Calculated properties

Mg2NiBr6 (C2/m) by r2SCAN+U+rVV10 -> hole density of states mass 3.4 m_e, effective density of valence states at 300 K 1.6e+20 per cm³, distance to the next valence band of its spin 0.07 eV
CdNpCl6 (C2/m) by r2SCAN+rVV10 -> hole density of states mass 13 m_e, effective density of valence states at 300 K 1.2e+21 per cm³, distance to the next valence band of its spin 0.00 eV
Hg₃USe₂F₆ (C2/m) by r2SCAN+rVV10 -> hole density of states mass 3.9 m_e, effective density of valence states at 300 K 2e+20 per cm³, distance to the next valence band of its spin 1.52 eV
AsSe₂ (C2/m) by r2SCAN+rVV10 -> hole density of states mass 1.2 m_e, effective density of valence states at 300 K 3.4e+19 per cm³, distance to the next valence band 0.12 eV
C₈H₅KO₄ (Pca2₁) by r2SCAN+rVV10 -> hole density of states mass 8.8 m_e, effective density of valence states at 300 K 6.6e+20 per cm³, distance to the next valence band 0.00 eV